Calculated properties

compound & symmetry & method & result \\
\hline
Ag$_5$BiS$_5$ & C2/m, no. 12 & r²SCAN & ε″ (interband, 3 eV) 8.5; ε″ (interband, 5 eV) 7.6 \\
Ca$_2$NiRhN$_2$ & Pmmm, no. 47 & r²SCAN & ε″ (interband, 0.5 eV) 32; ε″ (interband, 0.75 eV) 14; ε″ (interband, 1 eV) 9.2; ε″ (interband, 1.25 eV) 6.2; ε″ (interband, 1.5 eV) 4.5; ε″ (interband, 2 eV) 4.5 \\
Y$_6$NiRh$_5$ & Cmmm, no. 65 & r²SCAN & ε″ (interband, 0.5 eV) 93; ε″ (interband, 0.75 eV) 41; ε″ (interband, 1 eV) 28; ε″ (interband, 1.25 eV) 21; ε″ (interband, 1.5 eV) 15; ε″ (interband, 2 eV) 8.8 \\
orthorhombic Ga1 Pd2 Pr1 & Pnma, No. 62 & r²SCAN & ε″ (interband, 3 eV) 12; ε″ (interband, 5 eV) 6.6 \\
CaLaCu3 & Cmcm & r²SCAN & ε″ (interband, 3 eV) 7.6; ε″ (interband, 5 eV) 3.7 \\
SrMg$_3$Al$_8$ & P3m1, no. 156 & r²SCAN & ε″ (interband, 0.5 eV) 195; ε″ (interband, 0.75 eV) 118; ε″ (interband, 1 eV) 68; ε″ (interband, 1.25 eV) 51; ε″ (interband, 1.5 eV) 39; ε″ (interband, 2 eV) 26 \\
Mg$_2$PdCu & P4/mmm, no. 123 & r²SCAN & ε″ (interband, 0.5 eV) 49; ε″ (interband, 0.75 eV) 29; ε″ (interband, 1 eV) 14; ε″ (interband, 1.25 eV) 12; ε″ (interband, 1.5 eV) 6.9; ε″ (interband, 2 eV) 5.6 \\
Sc2MgZn3 & P-3m1 & r²SCAN & ε″ (interband, 3 eV) 13; ε″ (interband, 5 eV) 7.7 \\
Ca$_4$Au$_5$Ge$_2$ & P2/m, no. 10 & r²SCAN & ε″ (interband, 3 eV) 9.2; ε″ (interband, 5 eV) 5.8 \\
ordered NbCuGe$_{0.5}$Si$_{0.5}$ & P4mm, no. 99 & r²SCAN & ε″ (interband, 0.5 eV) 55; ε″ (interband, 0.75 eV) 49; ε″ (interband, 1 eV) 40; ε″ (interband, 1.25 eV) 35; ε″ (interband, 1.5 eV) 25; ε″ (interband, 2 eV) 22 \\
Sc$_3$Hf$_4$N$_8$ & C2/m, no. 12 & r²SCAN & ε″ (interband, 0.5 eV) 0.28; ε″ (interband, 0.75 eV) 0.23; ε″ (interband, 1 eV) 0.19; ε″ (interband, 1.25 eV) 0.27; ε″ (interband, 1.5 eV) 0.44; ε″ (interband, 2 eV) 0.93 \\
Cu$_8$SnS$_8$ & P$\bar{4}$m2, no. 115 & r²SCAN & ε″ (interband, 0.5 eV) 36; ε″ (interband, 0.75 eV) 13; ε″ (interband, 1 eV) 6.4; ε″ (interband, 1.25 eV) 2.9; ε″ (interband, 1.5 eV) 1.5; ε″ (interband, 2 eV) 1.9 \\
Sc$_2$ZnGa$_3$ & P3m1, no. 156 & r²SCAN & ε″ (interband, 3 eV) 18; ε″ (interband, 5 eV) 10 \\
Sc$_4$InSnN$_2$ & P$\bar{6}$m2, no. 187 & r²SCAN & ε″ (interband, 0.5 eV) 34; ε″ (interband, 0.75 eV) 27; ε″ (interband, 1 eV) 28; ε″ (interband, 1.25 eV) 34; ε″ (interband, 1.5 eV) 18; ε″ (interband, 2 eV) 12 \\
LaNi3GaB & P6/mmm & r²SCAN & ε″ (interband, 0.5 eV) 42; ε″ (interband, 0.75 eV) 32; ε″ (interband, 1 eV) 23; ε″ (interband, 1.25 eV) 20; ε″ (interband, 1.5 eV) 18; ε″ (interband, 2 eV) 15 \\
BaAu$_4$In$_2$ & I4/mmm, no. 139 & r²SCAN & ε″ (interband, 3 eV) 8.7; ε″ (interband, 5 eV) 4.2 \\
Pd$_2$ZnAl$_4$ & P4/mmm, no. 123 & r²SCAN & ε″ (interband, 3 eV) 14; ε″ (interband, 5 eV) 5.6 \\
HfRuGa$_2$ & P2$_1$/m, no. 11 & r²SCAN & ε″ (interband, 0.5 eV) 35; ε″ (interband, 0.75 eV) 32; ε″ (interband, 1 eV) 35; ε″ (interband, 1.25 eV) 26; ε″ (interband, 1.5 eV) 25; ε″ (interband, 2 eV) 19 \\
Ta5Ga4 & P63/mcm & r²SCAN & ε″ (interband, 0.5 eV) 60; ε″ (interband, 0.75 eV) 44; ε″ (interband, 1 eV) 36; ε″ (interband, 1.25 eV) 33; ε″ (interband, 1.5 eV) 29; ε″ (interband, 2 eV) 22 \\
HfTi$_2$B$_6$ & P6/mmm, no. 191 & r²SCAN & ε″ (interband, 3 eV) 13; ε″ (interband, 5 eV) 9.1 \\
Ca$_4$GaSi$_3$ & Pmm2, no. 25 & r²SCAN & ε″ (interband, 3 eV) 12; ε″ (interband, 5 eV) 7.1 \\
HoPdIn & P$\bar{6}$2m, no. 189 & r²SCAN & ε″ (interband, 0.5 eV) 32; ε″ (interband, 0.75 eV) 27; ε″ (interband, 1 eV) 28; ε″ (interband, 1.25 eV) 31; ε″ (interband, 1.5 eV) 18; ε″ (interband, 2 eV) 14 \\
Sc3In2 & R-3m & r²SCAN & ε″ (interband, 3 eV) 14; ε″ (interband, 5 eV) 9.7 \\
Ba$_2$AuGa$_3$Al$_4$ & P$\bar{4}$m2, no. 115 & r²SCAN & ε″ (interband, 0.5 eV) 62; ε″ (interband, 0.75 eV) 34; ε″ (interband, 1 eV) 21; ε″ (interband, 1.25 eV) 19; ε″ (interband, 1.5 eV) 21; ε″ (interband, 2 eV) 26 \\